Task: estimate the r²SCAN result for CrGa4Ge (C2).
Answer: unit cell volume (Z = 8) 863.5 Å³

Task: estimate the r2SCAN+U result for Au4MoO5 (I-4).
Answer: unit cell volume (20 atoms) 376.2 Å³ and volume per atom 18.81 Å³